DFT (r2SCAN) run on SrMo2O12As2 (space group P21/c, monoclinic) finished: Sr a-axis RMS displacement at 298 K = 0.127 Å, root-mean-square displacement of strontium atoms along b at 298 K = 0.142 Å, rms displacement of Sr along c at 298 K = 0.119 Å, Mo a-axis RMS displacement at 298 K = 0.072 Å, root-mean-square displacement of molybdenum atoms along b at 298 K = 0.087 Å, rms displacement of Mo along c at 298 K = 0.087 Å
r²SCAN+rVV10 run on Y2TeSe2 (space group Immm) finished: Se a-axis RMS displacement at 298 K = 0.096 Å, root-mean-square displacement of selenium atoms along b at 298 K = 0.081 Å, rms displacement of Se along c at 298 K = 0.113 Å